ScTi6Sn6 (No. 191) by PBE -> unit cell volume (Z = 1) 269.9 Å³, volume per atom 20.76 Å³
SrZn2As2 (No. 139) by PBEsol -> unit cell volume 210.2 Å³, number of atoms in the cell 10, volume per atom 21.02 Å³
Nb2Mo3O14 (No. 8) by r²SCAN+U -> unit cell volume (Z = 2) 534.7 Å³
Pd5Pt (Cmmm) by PBEsol -> unit cell volume 175.2 Å³, number of formula units Z 2
W3Zn2CdAl6 (No. 69) by r2SCAN -> unit cell volume (48 atoms) 727.2 Å³
Pt3InSb2 (No. 63) by r2SCAN -> unit cell volume (Z = 4) 492.0 Å³, volume per atom 20.50 Å³
Mg2Pt3Zn (No. 166) by PBE -> unit cell volume (hexagonal axes) 304.7 Å³, number of atoms in the cell 18
Hf2NbC2N (No. 156) by AM05 -> unit cell volume 69.44 Å³, number of atoms in the cell 6, volume per atom 11.57 Å³